Within r2SCAN, AlAg₂Sr₂ [No. 12] is found to have a wavelength of the reflectance dip of 550 nm and a reflectance at the dip of 59 %.
Within r2SCAN, α-RuP₄ [No. 14] (evaluated at temperature T = 600 K) is found to have a 3rd-order/2nd-order force ratio in percent for thermal displacements with classical statistics of 17, a Γ_4ph as a percentage of Γ_total for heat-carrying phonons of 7 and a percentage of lattice thermal conductivity from wave-like tunnelling of 2.
Within r2SCAN+U shifted to the HSE06 gap, FeTi₃Sn₂P₆O₂₄ [No. 1] is found to have a calculated excess of the optical onset over the energy gap of 0.01 eV, a direct-transition absorption onset at α = 10 × 10⁴ cm⁻¹ of 3.81 eV, a direct absorption coefficient at 589 nm of 0.00 per μm and a maximum theoretical PV efficiency for a 0.5-micrometer-thick absorber (direct absorption only) of 7.8 %.
Within r2SCAN, Pd₈LaP₂ [No. 12] is found to have an imaginary dielectric function ε2 (interband only) at 3 eV of 12 and an imaginary dielectric function ε2 (interband only) at 5 eV of 5.7.